DFT results

crystal  symmetry  case  method  remark  result
C10H14N4O3  P-1, no. 2  under 2 GPa pressure  LDA  -  calculated min. direct gap 2.609 eV
AuGa  Pnma, no. 62  -  r2SCAN  -  nearest-neighbour bond length d(Au–Ga) 2.61 Å
Zr2Be2Hg  P4/mbm  -  r2SCAN  -  density 8.19 g/cm^3; formation energy ΔEcp relative to the most competing phases -47 meV per atom; E_coh 4.18 eV/atom; density of states at the Fermi level 0.29 per eV per atom
Sc2Si  Pnma  -  r2SCAN  -  magnetic moment on the silicon atom -0.04 Bohr magnetons
LaCu2Sb2O4Se2  I4/mmm  -  r2SCAN+rVV10  -  E_f -1.50 eV/atom
AgCu2InF8  I-4, no. 82  -  HSE06  -  calculated E_gap 2.63 eV
Y2Ni4ZnSn3  P-4m2, no. 115  -  r2SCAN  -  Vzz(Y) 1.70 ×10²¹ V/m²; Y quadrupolar asymmetry parameter ηQ 0.44; Vzz(Zn) -0.20 ×10²¹ V/m²; Zn quadrupolar asymmetry parameter ηQ 0.00; Zn quadrupolar coupling magnitude 0.594 MHz; max. NQR freq. (Zn) 0.178 MHz
Ti8Zn  I4/mmm  -  r2SCAN  -  slope of ln(magnetic moment) vs. ln(volume) 7.36; modulus of hydrostatic compression 99.3 GPa
Cu3Al  Pmmn, no. 59  dilute Si impurity  r2SCAN  it replaces Al  dissolution enthalpy under solute-saturated conditions 0.11 eV; ΔV -1.8 Å³ per solute atom
ZrPd2Cd  Fm-3m  -  TM  -  density of states N(E) averaged over approximately EF ± 0.2 eV 0.653 states/eV per atom; average Fermi velocity 4.866 10⁵ m/s
stannite-type CuMn2InSe4  -  (001) in-plane biaxial strain of -2.25%  HSE06  -  lowest zone-center optical phonon frequency (negative if imaginary) 57.74 1/cm
KAgNpS3  Cmcm, no. 63  300 K  r2SCAN  -  100 × F_cubic/F_harmonic at classical thermal displacements 22; % of heat-carrying phonon scattering from 4ph processes 21; tunnelling contribution as a percentage of thermal conductivity 6